Simulation summary

Within DFT (PBEsol), Bi2Na3K3 [Cm, monoclinic] is found to have a conventional cell volume of 587.9 Å³, a number of formula units Z of 2 and a volume per atom of 36.74 Å³.

Within r2SCAN meta-GGA, CaFeVO5 [C2/c] is found to have a conventional cell volume of 391.4 Å³, a number of atoms in the cell of 32 and a volume per atom of 12.23 Å³.

Within SevenNet-0+D3(BJ) (machine-learned potential), SnPbSr4Ba2O2 [P-4m2, tetragonal] is found to have a conventional cell volume of 291.8 Å³ and a number of formula units Z of 1.

Zn3Ni5Ge2 [R-3m, rhombohedral] was studied in r2SCAN meta-GGA, where its conventional cell volume (hexagonal axes, 30 atoms) equals 353.1 Å³.

Within DFT (PBEsol), AlGa2P2As [Cm, monoclinic] is found to have a conventional cell volume (24 atoms) of 504.7 Å³.

SnBeLi2 [F-43m, cubic] was studied in HSE06 hybrid DFT, where its conventional cell volume (Z = 4) equals 233.7 Å³.

Within SCAN, TiMgO3 [P4mm, tetragonal] is found to have a conventional cell volume of 61.27 Å³ and a number of formula units Z of 1.

Within r2SCAN meta-GGA, LiNbO3-type SnMgO3 is found to have a conventional cell volume (hexagonal axes, 30 atoms) of 333.7 Å³.

Within BLYP, zinc-blende AlAs [F-43m] is found to have a conventional cell volume of 194.6 Å³, a number of atoms in the cell of 8 and a volume per atom of 24.33 Å³.

Mo2VTi2 [R-3m, rhombohedral] was studied in BLYP, where its conventional cell volume (hexagonal axes, Z = 3) equals 242.6 Å³.

Within SevenNet-0+D3(BJ) (machine-learned potential), H4MgCdO4 [C2/m, monoclinic] is found to have a conventional cell volume (20 atoms) of 181.0 Å³.

Within MACE-MPA-0 (machine-learned potential), Sn3SiS4Se4 [P1, triclinic] is found to have a conventional cell volume of 355.4 Å³ and a number of formula units Z of 1.

Sn2InCo9 [P-3m1, trigonal] was studied in MACE-MPA-0 (machine-learned potential), where its conventional cell volume (Z = 1) equals 156.8 Å³.

Within SevenNet-l3i5 (machine-learned potential), Ni2MnTaO6 [R3] is found to have a conventional cell volume (hexagonal axes, 30 atoms) of 325.4 Å³.

Y2GeIBr [P3m1, trigonal] was studied in r2SCAN+rVV10, where its conventional cell volume (Z = 1) equals 153.5 Å³.

Within PET-OMat-S (machine-learned potential), Ba4P2IBr [P2/m] is found to have a conventional cell volume of 320.3 Å³ and a number of atoms in the cell of 8.